DFT results

Task: estimate the r²SCAN result for BaSi2O5 (space group C2/c).
Answer: r2SCAN-calculated ε_inf 2.62

Q: What does r²SCAN give for Mn4V2GeSi (space group #123)?
A: The calculated density is 6.51 g/cm³.

Task: estimate the r²SCAN result for the titanium cobalt silicide Ti2Co3Si (space group #194) (remark: the magnetic order is undecided).
Answer: net magnetic moment μ 0.02 Bohr magnetons per atom

Task: estimate the r²SCAN result for the lanthanum cobalt silicide LaCoSi2 (space group #166).
Answer: main component V_zz of the EFG tensor at La -1.17 ×10²¹ V/m², asymmetry parameter of the electric field gradient at La 0.00, La NQCC (absolute value) 5.82 MHz, highest pure quadrupole resonance frequency of lanthanum 1.25 MHz, main component V_zz of the EFG tensor at Co 1.60 ×10²¹ V/m² and asymmetry parameter of the electric field gradient at Co 0.00